Calculated properties

alpha-tin(II) oxide in P4/nmm, #129 / r²SCAN+rVV10 / colour CIELAB (L*): 62 / colour CIELAB (a*): -2 / colour CIELAB (b*): -6 / colour CIELAB (C*): 6
calcium nickel gallium silicide (Ca₂Ni₃GaSi₄) in P4̄m2, #115 / r2SCAN meta-GGA / colour CIELAB (L*): 72 / colour CIELAB (a*): 2 / colour CIELAB (b*): 2 / colour CIELAB (C*): 3
intermetallic CaYMgIn in F4̄3m, #216 / r2SCAN meta-GGA / colour CIELAB (L*): 79 / colour CIELAB (a*): 3 / colour CIELAB (b*): -2 / colour CIELAB (C*): 4
intermetallic Mg₂Ga in Cmcm, #63 / r2SCAN meta-GGA / colour CIELAB (L*): 93 / colour CIELAB (a*): 0.00 / colour CIELAB (b*): -1 / colour CIELAB (C*): 1
intermetallic YbNi₂Zn₃ in P6/mmm, #191 / r2SCAN meta-GGA / colour CIELAB (L*): 77 / colour CIELAB (a*): 3 / colour CIELAB (b*): -3 / colour CIELAB (C*): 5
intermetallic PdCu₂Zn₅ in I4/mmm, #139 / r2SCAN meta-GGA / colour CIELAB (L*): 83 / colour CIELAB (a*): 3 / colour CIELAB (b*): 7 / colour CIELAB (C*): 8
Pd3InAl2 in P4/mmm / r2SCAN meta-GGA / colour CIELAB (L*): 71 / colour CIELAB (a*): 16 / colour CIELAB (b*): 6 / colour CIELAB (C*): 18
Ni9SnGe2 in P4/mmm / r2SCAN meta-GGA / colour CIELAB (L*): 86 / colour CIELAB (a*): -1 / colour CIELAB (b*): 9 / colour CIELAB (C*): 9